Calculated properties

| compound | symmetry | functional | remark | result |
|---|---|---|---|---|
| rhombohedral ZnVO<sub>3</sub> | R-3, #148 | DFT-r2SCAN | another spin order may be lower | total magnetic moment per formula unit 1.0 μB |
| cubic LiZrPtTl | F-43m, #216 | r2SCAN+rVV10 | - | net moment per formula unit 0.00 μB |